Computed values

crystal  space group  theory  net magnetic moment [μB/formula unit]
CaNiBN  P4/nmm  r²SCAN  0.00